formula, symmetry, functional, result
Ti6ZnAs2, P-62m, HSE06 hybrid DFT, conventional cell volume (Z = 1) 142.9 Å³
PbYTaO6, P2/c, r2SCAN meta-GGA, conventional cell volume (36 atoms) 460.1 Å³